First-principles data

When ScFeRh<sub>2</sub> in Fm-3m, No. 225 is calculated with r²SCAN+SOC, the spin magnetisation is 0.88 T.